Computed values

DFT (PBEsol) run on HfZrTiN3 (space group C2/c, no. 15) finished: unit cell volume = 262.0 Å³, number of atoms in the cell = 24
GFN1-xTB (tight binding) run on Ga5NAs4 (space group R3m, no. 160) finished: conventional cell volume (hexagonal axes) = 651.3 Å³, number of atoms in the cell = 30
SevenNet-0 (machine-learned potential) run on Ba4MgZn3Ge4 (space group Imm2, no. 44) finished: volume of the conventional unit cell (24 atoms) = 701.5 Å³
M06-SX run on Ta2WIr (space group Fm-3m, no. 225) finished: cell volume V (16 atoms) = 263.6 Å³
r2SCAN+U run on SrFe2O5 (space group Pbam, no. 55) finished: cell volume V = 385.0 Å³, number of atoms in the cell = 32
PET-OMAD-S (machine-learned potential) run on InGa2AlAs4 (space group I-42m, no. 121) finished: conventional cell volume (16 atoms) = 385.1 Å³
SevenNet-0 (machine-learned potential) run on AgBaF3 (space group Pm-3m, no. 221) finished: unit cell volume (Z = 1) = 94.98 Å³, volume per atom = 19.00 Å³
DFT (PBEsol) run on CaY4 (space group I4/m) finished: cell volume V (10 atoms) = 320.4 Å³
r2SCAN+D3(BJ) run on Ga2TeSH2 (space group P1, no. 1) finished: unit cell volume (12 atoms) = 255.7 Å³
MACE-MPA-0 (machine-learned potential) run on SnGeSi2O8 (space group Immm, no. 71) finished: volume of the unit cell = 229.5 Å³, number of atoms in the cell = 24, volume per atom = 9.564 Å³
GFN1-xTB (tight binding) run on ZnIn6GeN8 (space group P3m1, no. 156) finished: unit-cell volume (16 atoms) = 262.1 Å³
r2SCAN meta-GGA run on Zr6TlAl (space group P4/mmm, no. 123) finished: volume of the conventional unit cell = 173.4 Å³, number of formula units Z = 1
DFT (PBEsol) run on Ca2AuZn3 (space group R-3m, no. 166) finished: unit cell volume (hexagonal axes) = 346.7 Å³, number of formula units Z = 3
r2SCAN meta-GGA run on Fe2CoAl (space group F-43m) finished: unit cell volume = 186.6 Å³, number of formula units Z = 4, volume per atom = 11.66 Å³
r2SCAN+U run on Ag3UI2Br6 (space group C2/m) finished: cell volume (Z = 2) = 805.2 Å³, volume per atom = 33.55 Å³
r2SCAN+rVV10 run on Sc3Zr2Sb3 (space group P6_3/mcm, no. 193) finished: unit cell volume = 361.9 Å³, number of atoms in the cell = 16, volume per atom = 22.62 Å³
r2SCAN meta-GGA run on SrCa2LaPd (space group P4/mmm, no. 123) finished: unit cell volume = 194.1 Å³, number of atoms in the cell = 5, volume per atom = 38.83 Å³
MACE-MPA-0 (machine-learned potential) run on Hf7TiTa4Fe4 (space group C2/m, no. 12) finished: cell volume V = 560.6 Å³, number of formula units Z = 2, volume per atom = 17.52 Å³
r2SCAN+rVV10 run on Y2Cu2Ag (space group P4/mbm, no. 127) finished: volume of the unit cell = 200.3 Å³, number of formula units Z = 2, volume per atom = 20.03 Å³
HSE06 hybrid DFT run on Rb2TeSeS4 (space group P1, no. 1) finished: cell volume = 260.7 Å³, number of formula units Z = 1
r2SCAN+rVV10 run on Sc7P3 (space group P6_3mc, no. 186) finished: conventional cell volume (Z = 2) = 392.0 Å³, volume per atom = 19.60 Å³
r2SCAN meta-GGA run on Na4EuGe2S6 (space group C2, no. 5) finished: cell volume (Z = 2) = 592.0 Å³, volume per atom = 22.77 Å³
r2SCAN+D3 run on BaGaSiH (space group P-3m1, no. 164) finished: volume of the conventional unit cell = 164.0 Å³, number of formula units Z = 2
DFT-LDA run on TiMoSi2 (space group Pmm2, no. 25) finished: unit cell volume = 56.25 Å³, number of formula units Z = 1, volume per atom = 14.06 Å³